DFT results

Calculations on CeIr2Si (space group I41/amd) with r2SCAN yield a unit cell volume of 587.8 Å³ and a number of atoms in the cell of 32.